Calculated properties

Crystal	Space group	System	Theory	Density of states within about 0.4 eV of the Fermi level [states/eV per atom]
tetragonal Cd4Ag4Bi3Sb	I4mm	on the lattice of Mg4Ag4Bi3Sb	HSE06	0.278
monoclinic Y2ScZr3N6	C2/m	-	HSE06	0.192